Q: What does LDA (VWN) give for Sc2Sb2Se3Te3 (space group Pm) (at 4 GPa)?
A: The calculated Eg is 0.30 eV.

Q: What does r²SCAN give for Na₂ZnS₂ (space group P2₁/c)?
A: The electron DOS mass mde is 0.27 m₀, the electron effective density of states (Nc) at 300 K is 3.6e+18 per cm³, the energy separation between the two lowest conduction bands is 1.09 eV, the hole effective mass mh* is 1.7 m₀, the hole density-of-states effective mass is 1.9 m₀ and the 300 K effective density of valence-band states NV is 6.8e+19 per cm³.

Q: What does PET-MAD-S 1.6 (machine-learned potential) give for the (110) surface of ScZrRuIn (space group P4mm) (11.4 Å film)?
A: The E_surf is 1.45 J/m2.

Q: What does GGA-PBEsol give for the (10-10) surface of Zr₂RuGa₃ (space group P6₃/mmc) (4.5 Å thin film)?
A: The vacuum work function is 3.57 eV.

Q: What does r²SCAN give for chalcopyrite BeGeP₂?
A: The wavenumber of the highest-lying longitudinal polar phonon is 616 cm⁻¹.

Task: estimate the r²SCAN result for ThNi₃Si₂ (space group C2/m).
Answer: enthalpy of formation -0.73 eV per atom

Task: estimate the SevenNet-0 (machine-learned potential) result for Mo₆Al₂C (space group I4/mmm).
Answer: lowest zone-centre optic mode frequency (negative when imaginary) -62.80 cm⁻¹

Task: estimate the r²SCAN result for CaB2C2 (space group I4/mcm).
Answer: B/G 1.39, speed of longitudinal sound waves 10.2 km/s, transverse elastic wave velocity vt 6.17 km/s, average sound velocity 6.82 km/s, TD 926 K and glass limit of κ_lat 2.6 W/(m K)